Computed values

HSE06 hybrid DFT gives W₂Pt₄Ni₃ in C2/m a DOS within ~0.4 eV of E_F of 0.339 states/eV per atom.
HSE06 hybrid DFT gives Zr₆CN in P3̄1c a DOS within ~0.4 eV of E_F of 0.640 states/eV per atom.
r2SCAN meta-GGA gives PdAuSn₈ in C222 ((1,1) superlattice) a DOS within ~0.4 eV of E_F of 0.380 states/eV per atom.
OFR2 predicts that SnPb3O8 in Pm has a DOS within ~0.4 eV of E_F of 0.493 states/eV per atom.
DFT (PBEsol) predicts that LaIrRhO6 in P312 (remark: not the ground state) has a DOS within ~0.4 eV of E_F of 0.611 states/eV per atom, a spin polarization near E_F of -10.97 %, a largest local magnetic moment (spin contribution) of 1.030 μ_B and an energy of mixing ΔE_mix (reference states: LaIr₂O₆ and LaRh₂O₆, both in space group P3̄1m) of -22.14 meV/atom.
HSE06 hybrid DFT gives Nb₅Si in Cmmm a DOS within ~0.4 eV of E_F of 0.606 states/eV per atom.
r2SCAN meta-GGA predicts that MgZr₂ in C2/m has a DOS within ~0.4 eV of E_F of 0.743 states/eV per atom.
DFT (PBEsol) gives a Ti atom occupying a Nb lattice site (Ti_Nb) in NbVGe₂Sb₂ in P4mm (1 in every 4 substituted) a DOS within ~0.4 eV of E_F of 0.363 states/eV per atom.
HISS predicts that Ga substituting for Cu in Au3Cu in Pm-3m (25% Ga) has a DOS within ~0.4 eV of E_F of 0.251 states/eV per atom.
r2SCAN meta-GGA gives a Bi atom occupying a Te lattice site (BiTe) (4-fold site) in SnAsTe₃ in P1̄ (1 in every 18 substituted) (remark: doubtful: the cells may differ in a second way, such as a distortion that only some of them made, so their differences needn't come from the stated change) a DOS within ~0.4 eV of E_F of 0.280 states/eV per atom.
optPBE-vdW predicts that TiMnV₄Mo₂ in Pmmn has a DOS within ~0.4 eV of E_F of 1.089 states/eV per atom.
HISS gives neutral O in an interstitial position (Oᵢ) in Sc₆Sb₅Se in C2/m (cell size N_atoms = 36) a DOS within ~0.4 eV of E_F of 0.133 states/eV per atom.
r2SCAN meta-GGA gives a neutral Sn-site vacancy (VSn) in CuSnSb in P3m1 (cell size N_atoms = 27) a DOS within ~0.4 eV of E_F of 0.356 states/eV per atom.
MS-B86bl predicts that a Co atom occupying a Si lattice site (CoSi) (next to 3 Ge and 1 Sn) in ordered Si₀.₅Ge₀.₂₅Sn₀.₂₅ in R3̄m (1 in every 16 substituted) has a DOS within ~0.4 eV of E_F of 0.153 states/eV per atom.
HSEsol predicts that SrPd₆Si₄ in P6̄m2 has a DOS within ~0.4 eV of E_F of 0.302 states/eV per atom.
r2SCAN+D3(BJ) gives neutral B in an interstitial position (Bᵢ) in VW in Pm3̄m (cell size N_atoms = 32) a DOS within ~0.4 eV of E_F of 0.765 states/eV per atom.